Simulation summary

CaSiF6 (No. 166)
functional: HSE06
unit cell volume (hexagonal axes): 264.7 Å³
number of atoms in the cell: 24